Calculated properties

Ti2AlC MAX phase in P63/mmc, dilute As solute by r²SCAN (remark: it replaces Al; with a chemical potential of -0.83 eV for the replaced atom) → E$_{sol}$ relative to the pure solute element -1.76 eV